{"formula": "AcBaN4Np", "sg": "I4mm, No. 107", "xc": "DFT-r2SCAN", "electron band mass [m_0]": 28.00}
{"formula": "RbCu(SO4)2", "sg": "P-1", "xc": "DFT-r2SCAN", "electron band mass [m_0]": 19.00}
{"formula": "Al4Bi2O9", "sg": "Pbam, No. 55", "case": "V_Bi", "xc": "r2SCAN with HSE06 band edges", "number of unpaired spins in charge state +1": 0.00, "number of unpaired spins in charge state -2": 1, "number of unpaired spins in charge state -3": 0.00}
{"formula": "In3S3Se", "sg": "I-43m, No. 217", "xc": "DFT-r2SCAN", "cell volume per atom [Å³/atom]": 23.3}
{"formula": "RbC4O2N2H3S", "sg": "C2/m, No. 12", "xc": "DFT-r2SCAN", "average on-site force constant of Rb [N/m]": 25, "average on-site force constant of C [N/m]": 798, "average on-site force constant of O [N/m]": 397, "average on-site force constant of N [N/m]": 794, "average on-site force constant of H [N/m]": 231, "average on-site force constant of S [N/m]": 201}
{"formula": "In3Zr", "sg": "I4/mmm, No. 139", "case": "+2.4% biaxial strain parallel to (001)", "xc": "DFT-PBEsol", "min. optical phonon freq. at Γ (imag. as negative) [cm⁻¹]": 76.35}
{"formula": "Y3GaS6", "sg": "Cmc21", "xc": "DFT-r2SCAN", "remark": "signs depend on the cell's orientation", "ionic part of the EO coefficient r33 [pm/V]": 1.39, "ionic part of the EO coefficient r23 [pm/V]": -0.86, "ionic part of the EO coefficient r42 [pm/V]": -0.47, "ionic part of the EO coefficient r13 [pm/V]": -0.33, "ionic part of the EO coefficient r51 [pm/V]": -0.22}
{"formula": "YCo3Zn2", "sg": "P6/mmm", "xc": "DFT-r2SCAN", "Drude plasma frequency [eV]": 4.42, "√⟨v_F²⟩ [×10⁵ m/s]": 5.84, "product of resistivity and mean free path [×10⁻¹⁶ Ω m²]": 16.5, "minimum plasma frequency [eV]": 3.41, "largest intraband plasma frequency [eV]": 5.94, "product of resistivity and electron mean free path along the most favourable axis [×10⁻¹⁶ Ω m²]": 10.6}